{"compound": "SrCaTi2O6", "space_group": "No. 26", "method": "r2SCAN", "conventional cell volume [Å³]": 232.2, "number of atoms in the cell": 20, "volume per atom [Å³]": 11.61}
{"compound": "CoMn3O4", "space_group": "No. 38", "method": "r2SCAN+U", "unit-cell volume (16 atoms) [Å³]": 217.3}
{"compound": "beta′-AgZn", "space_group": "Pm-3m", "method": "LDA", "volume of the unit cell [Å³]": 29.01, "number of formula units Z": 1, "volume per atom [Å³]": 14.50}
{"compound": "K2ClBr", "space_group": "No. 166", "method": "PBEsol+D3(BJ)", "unit-cell volume (hexagonal axes) [Å³]": 366.6, "number of atoms in the cell": 12}
{"compound": "Ga3PAs2", "space_group": "C2/m", "method": "SevenNet-l3i5 (machine-learned potential)", "volume of the unit cell (Z = 2) [Å³]": 223.4}
{"compound": "InGa5N6", "space_group": "R3", "method": "PET-OMat-S (machine-learned potential)", "volume of the unit cell (hexagonal axes, Z = 3) [Å³]": 446.9}
{"compound": "In2NAs", "space_group": "No. 122", "method": "PBEsol", "unit-cell volume (Z = 4) [Å³]": 332.3}
{"compound": "K3RbAg2Sb2", "space_group": "No. 6", "method": "HISS", "unit cell volume [Å³]": 286.9, "number of formula units Z": 1}